Simulation summary

| formula | symmetry | method | result |
|---|---|---|---|
| PrAg16Ga8Al7Se32 | P1 | HSEsol | volume of the conventional unit cell 1560 Å³; number of formula units Z 1 |
| FeGa3Ni4 | P4/mmm | DFT-PBEsol | unit-cell volume 93.14 Å³; number of atoms in the cell 8 |